Computed values

r²SCAN predicts that Ge3 La2 Pd1 (space group Imm2, No. 44) has an average interband ε₂ between 800 and 2500 nm of 24. HSE06 predicts that B migration by the interstitial mechanism in SiC (3C, charge +1) (remark: The lowest form's or the saddle's largest moves, in the smaller cell and then in HSE06, add up to over 0.8 Å, so HSE06's value is less sure; this method missed its lab check) has an Em (3D) of 1.18 eV. r2SCAN+rVV10 gives Bi1 Ca1 Sc1 Se4 (space group P2/m, No. 10) a ΔHf of -1.48 eV per atom. r²SCAN gives LaAuSn (space group P63mc) an average volume per atom of 26.4 Å^3/atom. r²SCAN gives Co5 Ga3 Mn2 (space group R-3m, No. 166) (remark: metallic, and in good metals electrons carry most of the heat) a B/G of 1.94, a vl of 5.89 km s⁻¹, a transverse speed of sound of 3.25 km s⁻¹, a mean sound velocity vm of 3.63 km s⁻¹, a Debye characteristic temperature of 477 K and a glass limit of κ_lat of 1.3 W m-1 K-1. r2SCAN+rVV10 predicts that As6 Ga2 Sr5 (space group Pbam, No. 55) has an energy above the convex hull of 4 meV/atom, an atomisation energy per atom of 3.76 eV per atom and a density ρ of 4.87 g/cm³. r2SCAN with HSE06's shift predicts that amorphous Ti62Si38 oxide (remark: a learned potential made the glass) has a computed Tauc bandgap Eg of 4.389 eV and a n(633 nm) of 1.941. r2SCAN+rVV10 predicts that Bi3 Br1 Se4 (space group C2/m, No. 12) (at T = 300 K) has a phonon frequency at which cumulative κ_lat reaches 50% of the total of 23 cm⁻¹ and a phonon frequency at which cumulative κ_lat reaches 90% of the total of 72 cm⁻¹. r2SCAN+rVV10 gives Mg3Bi4Sb2 (space group P-1) a ΔHf of -0.09 eV per atom. r2SCAN + SOC predicts that Ac1 Cl1 Se1 (space group Pnma, No. 62) has a valence-band spin splitting of 0.00 meV, a valence-band spin-splitting coefficient α of 0.00 eV Å, a SOC-induced conduction-band spin splitting of 0.00 meV and a coefficient α of the linear-in-k spin splitting in the conduction band of 0.00 eV Å. r²SCAN predicts that NiPdAl2 (space group P4/mmm) has a C11 of 229 GPa, a C12 of 141 GPa, a C13 of 152 GPa, a C33 of 217 GPa, a C44 of 109 GPa and a C66 of 107 GPa. PBEsol gives Ba1 Ga1 Li1 Pd1 (space group R3m, No. 160) (in the unit cell of BaPdCuGa) a frequency of the lowest Γ-point optical mode (negative values denote imaginary frequencies) of 47.44 cm⁻¹. r2SCAN+rVV10 predicts that Bi3 S6 Sc1 (space group P21/m, No. 11) (at T = 300 K) has a median phonon group velocity (heat-carrying modes, κ_max direction) of 1.2 km s⁻¹ and a median lifetime of heat-carrying phonons along the direction of highest thermal conductivity of 2.7 ps. PBEsol predicts that NbCrN (space group P4/nmm) (+3% shear strain between [100] and [001]) (remark: without LO-TO splitting) has an ω_max(Γ) of 584 cm⁻¹. r2SCAN+rVV10 predicts that beryllium hypophosphite (space group P41212, No. 92) has an interlayer spacing in the crystal of 4.76 Å and a shortest interlayer contact distance d_min of 2.52 Å. LDA gives silicon tetrabromide (space group I-43m, No. 217) (at p = 0.5 GPa) a me* of 1.12 m₀. r²SCAN predicts that the (001) surface of La1 O9 Ta3 (space group Pnma, No. 62) (terminated by 2 Ta, with O beneath) has an outward relaxation of surface Ta atoms relative to the slab center of -0.07 Å. r²SCAN gives Ca1 Ir1 N1 Si1 (space group P4/nmm, No. 129) a C11 of 198 GPa, a C12 of 111 GPa, a C13 of 97.5 GPa, a C33 of 265 GPa, a C44 of 71.8 GPa and a C66 of 99.2 GPa. HSE06 predicts that B on Be's site next to a vacancy of Be in wurtzite BeO (space group P63mc) (remark: another spin is within 0.1 eV) has a total magnetisation (charge state +2) of 3 Bohr magnetons. r²SCAN predicts that Bi2 Hf35 O96 Ti11 (space group Cm, No. 8) has a ΔHf of -3.54 eV per atom. r²SCAN predicts that Rb3(SeO4)F (space group P-43m) has a m*_DOS (electrons) of 0.55 m₀, an effective density of states in the conduction band at 300 K of 1e+19 per cm³, an E_CB2 − E_CB1 of 2.61 eV, a hole mass of 8.0 m₀, a mdh* of 19 m₀ and a valence band effective density of states Nv at 300 K of 2.1e+21 per cm³. r2SCAN+rVV10 gives C5H5NCl2 (space group P21/m) a C11 of 18.7 GPa, a C12 of 9.4 GPa, a C13 of 20.6 GPa, a C22 of 25.3 GPa, a C23 of 8.0 GPa and a C33 of 33.3 GPa. r2SCAN+rVV10 gives vanadium diselenide (space group C2/m, No. 12) a N_3d(EF) of V in states/(eV·V atom) of 1.06 and a N_4p(EF) of Se in states/(eV·Se atom) of 0.16. r²SCAN gives Cd8 Nb5 O28 Os3 (space group R-3m, No. 166) a density ρ of 7.20 g/cm³ and an atomisation energy per atom of 5.22 eV per atom.